Calculated properties

Ba2AuGe3 (P-6m2) by r²SCAN => n(Ge 4p) per atom summed over filled states 3.3, occupied Ge 4p band centre relative to E<sub>F</sub> -2.43 eV
monoclinic NbO<sub>7</sub>SbSr<sub>2</sub> (#8) by r²SCAN => mean separation ⟨d⟩ between niobium and its 6 closest neighbors 2.001 Å, mean separation ⟨d⟩ between antimony and its 6 closest neighbors 1.993 Å
cubic Cu<sub>2</sub>OTi<sub>3</sub> (#213) by r²SCAN => volume 12.6 A^3/atom
rhombohedral Pb<sub>2</sub>Se<sub>3</sub>Te<sub>2</sub>Zn<sub>3</sub> (#160), under 1 GPa by PBEsol => electron band mass 0.55 m0